[PET-MAD-S 1.6 (machine-learned potential)] ordered Al₂P₀.₅Sb₀.₅Bi in #121: cell volume V = 451.0 Å³, number of atoms in the cell = 16
[DFT (PBEsol)] LaZrCo2Ge2 in P-3m1: cell volume V = 107.0 Å³, number of atoms in the cell = 6
[PET-OMat-S+D3(BJ) (machine-learned potential)] Ag₂BiSbS₄ in #12: cell volume V (16 atoms) = 336.1 Å³
[DFT (PBEsol)] LaYNb₂O₈ in #5: cell volume V (24 atoms) = 308.0 Å³
[r2SCAN+rVV10] CsTlO₂ in #194: cell volume V = 143.6 Å³, number of formula units Z = 2, volume per atom = 17.95 Å³
[r2SCAN+U] LiMnF₃ in #148: cell volume V (hexagonal axes) = 333.0 Å³, number of atoms in the cell = 30
[DFT (r2SCAN)] Mg₂Pt in #62: cell volume V = 216.5 Å³, number of formula units Z = 4
[MACE-MPA-0 (machine-learned potential)] Al₆Sb₅As in #189: cell volume V (Z = 1) = 272.1 Å³
[DFT (r2SCAN)] hexagonal close-packed Li: cell volume V = 42.28 Å³, number of atoms in the cell = 2
[DFT (r2SCAN)] Nb₅WCo₄ in #123: cell volume V (Z = 1) = 146.1 Å³
[r2SCAN+rVV10] LaTb₂Se₄ in #63: cell volume V = 754.3 Å³, number of atoms in the cell = 28, volume per atom = 26.94 Å³
[DFT (r2SCAN)] CsKSb2O4 in C2: cell volume V = 362.6 Å³, number of formula units Z = 2
[MACE-MPA-0 (machine-learned potential)] Pd6AuCu in P4/mmm: cell volume V = 122.8 Å³, number of atoms in the cell = 8
[DFT (r2SCAN)] NaAlSi₂O₆ jadeite: cell volume V (Z = 4) = 402.4 Å³, volume per atom = 10.06 Å³
[hybrid DFT (HSE06)] AgFeSb in #129: cell volume V (Z = 2) = 115.3 Å³
[DFT (PBEsol)] Rh₂Pt in #164: cell volume V = 42.08 Å³, number of atoms in the cell = 3, volume per atom = 14.03 Å³
[DFT (r2SCAN)] Rb₃CeF₆ in #225: cell volume V (Z = 4) = 945.2 Å³, volume per atom = 23.63 Å³
[DFT (LDA)] MoSi₂C₃ in #119: cell volume V = 131.5 Å³, number of atoms in the cell = 12
[rev-vdW-DF2] Mg₂CdBr₆ in #12: cell volume V (18 atoms) = 496.5 Å³
[r2SCAN+U] BiFeO₃ in #33: cell volume V = 271.2 Å³, number of atoms in the cell = 20
[SevenNet-0 (machine-learned potential)] MgPO3 in R-3: cell volume V (hexagonal axes, Z = 6) = 291.1 Å³
[DFT (r2SCAN)] AuZn₄Ga in #123: cell volume V (6 atoms) = 92.92 Å³, volume per atom = 15.49 Å³
[DFT (r2SCAN)] BaLa₂CuO₅ in #140: cell volume V = 550.4 Å³, number of atoms in the cell = 36
[DFT (r2SCAN)] Re₃Ir in #194: cell volume V (Z = 2) = 116.0 Å³, volume per atom = 14.50 Å³
[r2SCAN+rVV10] NaTl3Sb2Te6 in C2/m: cell volume V (24 atoms) = 763.7 Å³
[MACE-MPA-0 (machine-learned potential)] Ni6Ga4AlSn in I4/mmm: cell volume V = 310.4 Å³, number of atoms in the cell = 24
[DFT (r2SCAN)] Ir₃PtCu₄ in #123: cell volume V = 105.1 Å³, number of formula units Z = 1, volume per atom = 13.14 Å³
[PET-OMat-S (machine-learned potential)] Fe₉Al₇In₅ in #1: cell volume V (Z = 1) = 323.0 Å³
[hybrid DFT (HSE06)] Rb₂AgLuCl₆ in #225: cell volume V = 1204 Å³, number of atoms in the cell = 40
[HSE06+D3] C₁₄F₈S₂ in #14: cell volume V = 644.1 Å³, number of atoms in the cell = 48
[DFT (PBEsol)] Ga₂AlN₂Sb in #8: cell volume V = 183.8 Å³, number of formula units Z = 2, volume per atom = 15.31 Å³
[hybrid DFT (HSE06)] Cs₂HfO₃ in #63: cell volume V = 521.3 Å³, number of atoms in the cell = 24, volume per atom = 21.72 Å³